Crystal & Space group & System & Functional & Result \\
\hline
dicobalt nitride & Pnnm & +1.8% shear strain between [010] and [100] & DFT-LDA & density of states within about 0.2 eV of the Fermi level 0.863 states/eV per atom \\
TeAsI & P3m1 & - & r2SCAN+D3(BJ) & calculated smallest direct gap 1.264 eV \\
HfCo$_2$Ge & P6$_3$/mmc & - & r2SCAN meta-GGA & shear modulus 94 GPa; Young's modulus 235 GPa \\
V$_2$ZrO$_5$ & Cmcm & - & r2SCAN+U & calculated least direct gap 1.50 eV \\